DFT results

| Compound | Symmetry | Theory | Energy separation ΔE to the next valence band [eV] |
|---|---|---|---|
| C$_{4}$H$_{24}$B$_{2}$MgN$_{4}$ | P2$_{1}$2$_{1}$2 | r2SCAN+rVV10 | 0.03 |
| strontium carbide (Sr$_{2}$C$_{3}$) | Fdd2 | DFT-r2SCAN | 0.00 |
| rubidium magnesium oxide (Rb$_{2}$Mg$_{2}$O$_{3}$) | P2$_{1}$/c | DFT-r2SCAN | 0.00 |
| AgYBaTe$_{2}$S | Cmcm | r2SCAN+rVV10 | 0.03 |
| thallium silver selenide (TlAgSe) | Pnma | DFT-r2SCAN | 0.05 |
| Sr3ZnO4 | Cmmm | DFT-r2SCAN | 0.01 |
| rubidium sodium gallium arsenide (Rb$_{2}$NaGaAs$_{2}$) | Ibam | r2SCAN+rVV10 | 0.05 |
| InAgSiSe$_{4}$ | I$\bar{4}$ | r2SCAN+rVV10 | 0.20 |
| strontium lutetium copper telluride (SrLuCuTe$_{3}$) | Cmcm | r2SCAN+rVV10 | 0.01 |
| Rb2BaTa2O7 | I4/mmm | DFT-r2SCAN | 0.00 |
| Au$_{2}$Rb$_{4}$AsP | Amm2 | r2SCAN+rVV10 | 0.72 |
| C6H4AgNO2 | P21/c | r2SCAN+rVV10 | 0.00 |
| Ga$_{10}$Sr$_{3}$GeO$_{20}$ | C2/m | DFT-r2SCAN | 0.06 |
| C$_{14}$H$_{11}$F$_{6}$N$_{2}$OP | P$\bar{1}$ | r2SCAN+rVV10 | 0.00 |
| cobalt(III) oxide | R$\bar{3}$ | r2SCAN+U | 0.01 |
| CsKNaCl3 | P21/m | r2SCAN+rVV10 | 0.00 |
| CsAsPo$_{2}$ | R$\bar{3}$m | r2SCAN+rVV10 | 0.00 |
| Ba8HfTi7O24 | I4mm | DFT-r2SCAN | 0.03 |
| sodium protactinium niobium nitride (Na$_{3}$Pa$_{2}$NbN$_{6}$) | C2/m | DFT-r2SCAN | 0.04 |
| BN2H7 | Pbcn | r2SCAN+rVV10 | 0.00 |
| C$_{15}$H$_{12}$MoN$_{2}$O$_{6}$ | P$\bar{1}$ | r2SCAN+rVV10 | 0.14 |
| HoAl3C3 | P63/mmc | DFT-r2SCAN | 0.21 |
| Pb$_{6}$Te$_{4}$O$_{12}$Br$_{4}$ | C2/m | DFT-r2SCAN | 0.00 |
| sodium beryllium bromide (Na$_{2}$BeBr$_{4}$) | Pnma | r2SCAN+rVV10 | 0.00 |